formula, symmetry, functional, remark, result
Co2TiSi, Fm-3m, r²SCAN, -, conventional cell volume 186.6 Å³; number of formula units Z 4
Cs5AuTe2, "P4/nmm, tetragonal", GGA-PBE, -, conventional cell volume 900.6 Å³; number of formula units Z 2
β-BaCu2S2, -, r²SCAN, -, conventional cell volume (10 atoms) 191.1 Å³
KZn4P3, R-3m, LAK, -, "conventional cell volume (hexagonal axes, Z = 3) 493.7 Å³"
YAuBi, "F-43m, cubic", r2SCAN+rVV10, -, conventional cell volume 324.0 Å³; number of atoms in the cell 12
CuP2, "P21/c, monoclinic", GGA-PBE, -, conventional cell volume (12 atoms) 195.6 Å³; volume per atom 16.30 Å³
La2Rh2Li, P4/mbm, PET-OMAD-S (machine-learned potential), -, conventional cell volume (10 atoms) 222.3 Å³
BeWO4, "F-43m, cubic", r²SCAN, -, conventional cell volume 476.4 Å³; number of formula units Z 4
NaBeBi, P4/nmm, r²SCAN, -, conventional cell volume (6 atoms) 136.2 Å³
FeCo9Pt2, "P3m1, trigonal", r²SCAN, -, conventional cell volume (Z = 1) 142.3 Å³
MoPt2-type WPt2, -, GGA-PBEsol, -, conventional cell volume (Z = 2) 89.79 Å³
PdAuAgIn2, "P3m1, trigonal", MACE-MPA-0 (machine-learned potential), -, conventional cell volume (5 atoms) 105.5 Å³
YPd5Tl, "Cmmm, orthorhombic", r²SCAN, -, conventional cell volume 485.2 Å³; number of formula units Z 4
WNbCSi, "R3m, rhombohedral", r²SCAN, -, "conventional cell volume (hexagonal axes, 12 atoms) 163.7 Å³; volume per atom 13.64 Å³"
PbGeTi2O6, "I4mm, tetragonal", GGA-PBE, -, conventional cell volume 279.3 Å³; number of atoms in the cell 20; volume per atom 13.97 Å³
SrCaAu2As2, "Pnnm, orthorhombic", r2SCAN+rVV10, -, conventional cell volume (12 atoms) 278.3 Å³
Ba2HfO4, "I4/mmm, tetragonal", MACE-MPA-0 (machine-learned potential), -, conventional cell volume 240.3 Å³; number of formula units Z 2
Mn2AlB2 MAB phase, "Cmmm, orthorhombic", MACE-MPA-0 (machine-learned potential), -, conventional cell volume (Z = 2) 90.41 Å³; volume per atom 9.041 Å³
Li3Ge, "Fm-3m, cubic", GGA-PBEsol, doubtful, conventional cell volume (16 atoms) 233.6 Å³
Ca4PrO(BO3)3, Cm, r2SCAN0, -, conventional cell volume (36 atoms) 457.2 Å³
Ta2CSi, "R-3m, rhombohedral", GGA-PBEsol, -, conventional cell volume (hexagonal axes) 166.0 Å³; number of atoms in the cell 12; volume per atom 13.84 Å³
KZnLuH6, "P3m1, trigonal", r²SCAN, doubtful: it relaxed to a cell whose proportions differ from the given one's by over 8%, conventional cell volume (9 atoms) 99.64 Å³
LuSi2TaO8, I-4, GGA-PBEsol, -, conventional cell volume 233.0 Å³; number of atoms in the cell 24
TiCoPtAl, I-4m2, PET-OMat-S (machine-learned potential), -, conventional cell volume (8 atoms) 110.9 Å³
ZnAs2Te, R3m, SCAN+rVV10, -, "conventional cell volume (hexagonal axes, 12 atoms) 295.0 Å³"
Ti4Al2CO, P-3m1, HSE, -, conventional cell volume (Z = 1) 105.7 Å³
BaSr3Hf4O12, P4/mmm, MACE-MPA-0 (machine-learned potential), -, conventional cell volume 287.2 Å³; number of formula units Z 1
YIr4B4, "P42/nmc, tetragonal", r²SCAN, -, conventional cell volume 214.9 Å³; number of atoms in the cell 18
BaAuGe3, "I4mm, tetragonal", WC, -, conventional cell volume 223.3 Å³; number of atoms in the cell 10
LiAgGa2Te4, I-4, MACE-MPA-0 (machine-learned potential), -, conventional cell volume (Z = 2) 498.5 Å³
In5GaAsPSb4, "Cm, monoclinic", r2SCAN+D3(BJ), -, conventional cell volume (Z = 2) 739.0 Å³; volume per atom 30.79 Å³
CuGe2As3, "Cm, monoclinic", SOGGA, -, conventional cell volume 259.7 Å³; number of atoms in the cell 12; volume per atom 21.64 Å³